crystal	symmetry	functional	unit-cell volume [Å³]	number of atoms in the cell
ordered HgSe₀.₅Te₀.₅	P4/mmm, No. 123	DFT-PBE	108.4	4